crystal	symmetry	case	functional	remark	result
ThGeO4	I41/a	-	r²SCAN	-	16 component of the elastic stiffness tensor in Voigt notation 27.2 GPa
Zn2TeSe	P-4m2	self-trapped hole	r²SCAN+rVV10	no self-trapped carrier was found	energy gain of the trapped state over the delocalized state 0.00 eV
Cu6SnWSe8	F-43m	W on Sn's site	r²SCAN with HSE06 band edges	further charges may be stable	(+2/+1) double donor level above the valence band 0.54 eV; (+2/+1) double donor level below the conduction band 0.51 eV; (+1/0) donor level above the valence band 0.78 eV; (+1/0) donor level below the conduction band 0.27 eV
Pb4Zr3TiO12	P1	Al on Zr's site, site 1a at 0.14 0.69 0.37, in the growth that favours it most	r²SCAN with HSE06 band edges	further charges may be stable	E_form at the VBM (q = +3) -0.19 eV; E_form at the VBM (q = +2) 0.38 eV; E_form at the VBM (q = +1) 0.91 eV; E_form at the VBM (q = -1) 1.95 eV